First-principles data

Q: What does r²SCAN give for a (11-20) film of CaPtAl2 (about 9 Å thick (on the ordered crystal's own axes), with In for the outermost Al)?
A: The electron work function is 3.8 eV.

Q: What does r²SCAN give for the (30-32) Zn$_2$Au surface (space group P-62m)?
A: The electron work function is 4.4 eV.

Task: estimate the r²SCAN result for the (10-10) Ni$_2$La$_2$GeSi surface (space group P-6m2) (outermost layer NiGe, subsurface NiSi).
Answer: electron work function 4.6 eV

Q: What does r²SCAN+rVV10 give for the (001) ScLiSb surface (space group P4/nmm)?
A: The electron work function is 3.1 eV.

Q: What does r²SCAN give for the (103) molybdenum phosphide surface (space group I4$_1$md) (outermost layer Mo, subsurface MoP)?
A: The electron work function is 4.4 eV.

Task: estimate the HSE06 result for the (10-11) surface of Ni (space group R-3m) (10.5 Å film) (remark: doubtful).
Answer: electron work function 4.3 eV
In the lab, Ni (phase not stated) shows a work function of 5.15 eV (clean surface in vacuum).

Q: What does r²SCAN give for the (111) surface of Mn3Al (space group I4/mmm)?
A: The electron work function is 4.2 eV.

Q: What does r²SCAN give for the (010) RhBi$_2$CaO$_6$ surface (space group P2$_1$/c) (outermost layer half a plane of O, subsurface O, BiO, CaRh, BiO, O and 2 O)?
A: The electron work function is 5.0 eV.